{"formula": "Zr3AlC", "sg": "Pm-3m", "xc": "DFT (r2SCAN)", "volume of the unit cell [Å³]": 92.27, "number of formula units Z": 1}
{"formula": "CaMnSnO4", "sg": "Pmc21", "xc": "r2SCAN+U", "volume of the unit cell (14 atoms) [Å³]": 171.2, "volume per atom [Å³]": 12.23}
{"formula": "β-RuP4", "sg": "P-1", "xc": "revPBE", "volume of the unit cell [Å³]": 239.4, "number of atoms in the cell": 15}
{"formula": "Al2 Cu1", "sg": "P-3m1, trigonal", "xc": "DFT (PBE)", "volume of the unit cell [Å³]": 44.28, "number of atoms in the cell": 3}
{"formula": "Ca2ZnSSe2", "sg": "Cmc21", "xc": "DFT (r2SCAN)", "volume of the unit cell [Å³]": 663.4, "number of atoms in the cell": 24}
{"formula": "C1 Hf1 P1 Ta1", "sg": "R3m, rhombohedral", "xc": "DFT (r2SCAN)", "volume of the unit cell (hexagonal axes) [Å³]": 170.2, "number of atoms in the cell": 12}
{"formula": "In2AlAs3", "sg": "I-4m2", "xc": "DFT (PBEsol)", "volume of the unit cell [Å³]": 315.4, "number of formula units Z": 2}
{"formula": "As2 B3 In2 Sb3", "sg": "R3m, rhombohedral", "xc": "hybrid DFT (HSE06)", "volume of the unit cell (hexagonal axes) [Å³]": 649.7, "number of atoms in the cell": 30}
{"formula": "Hf1 Sb1 Se6 Ti1", "sg": "C2/m, monoclinic", "xc": "r2SCAN+rVV10", "volume of the unit cell (36 atoms) [Å³]": 912.6, "volume per atom [Å³]": 25.35}
{"formula": "In1 N2 Th1 Y2", "sg": "P63/mmc, hexagonal", "xc": "DFT (PBEsol)", "volume of the unit cell [Å³]": 233.5, "number of formula units Z": 2}
{"formula": "face-centered cubic aluminum", "xc": "rev-vdW-DF2", "volume of the unit cell (4 atoms) [Å³]": 65.80, "volume per atom [Å³]": 16.45}
{"formula": "Ga4NPSbAs", "sg": "I-4", "xc": "DFT (PBEsol)", "volume of the unit cell (16 atoms) [Å³]": 314.2, "volume per atom [Å³]": 19.64}
{"formula": "Cr2O3", "sg": "R-3c", "xc": "BEEF-vdW", "volume of the unit cell (hexagonal axes, 30 atoms) [Å³]": 298.2, "volume per atom [Å³]": 9.940}
{"formula": "MoSi2-type FeAl2", "sg": "I4/mmm", "xc": "DFT (PBEsol)", "volume of the unit cell (Z = 2) [Å³]": 74.86}
{"formula": "F6 Ni1 Pt1", "sg": "R-3, rhombohedral", "xc": "DFT (LDA)", "volume of the unit cell (hexagonal axes) [Å³]": 258.7, "number of atoms in the cell": 24}
{"formula": "InGa2Al3As6", "sg": "P3m1", "xc": "DFT (PBEsol)", "volume of the unit cell (Z = 1) [Å³]": 285.3, "volume per atom [Å³]": 23.78}
{"formula": "Al2 In1 N6 Sc3", "sg": "Cm, monoclinic", "xc": "DFT (r2SCAN)", "volume of the unit cell (Z = 2) [Å³]": 318.5}
{"formula": "Ag1 As2 Ni1 Sr1", "sg": "I-4m2, tetragonal", "xc": "PET-OMat-S (machine-learned potential)", "volume of the unit cell [Å³]": 200.9, "number of atoms in the cell": 10}
{"formula": "carbon", "sg": "Fd-3m, cubic", "xc": "MACE-MPA-0 (machine-learned potential)", "volume of the unit cell [Å³]": 45.80, "number of atoms in the cell": 8, "volume per atom [Å³]": 5.725}
{"formula": "La4 P1 Sn1", "sg": "P4/mmm, tetragonal", "xc": "MS1", "volume of the unit cell (Z = 1) [Å³]": 195.3}
{"formula": "Ca3HfZr2N6", "sg": "C2/m", "xc": "DFT (r2SCAN)", "volume of the unit cell [Å³]": 316.3, "number of formula units Z": 2, "volume per atom [Å³]": 13.18}
{"formula": "pyrite-type rhodium diselenide", "xc": "SCAN", "volume of the unit cell [Å³]": 218.8, "number of atoms in the cell": 12}
{"formula": "fluorite-type nickel disilicide", "xc": "GFN1-xTB (tight binding)", "volume of the unit cell (Z = 4) [Å³]": 179.4}
{"formula": "Pb6 Se1 Te5", "sg": "P-3m1, trigonal", "xc": "DFT (PBEsol)", "volume of the unit cell (12 atoms) [Å³]": 391.0}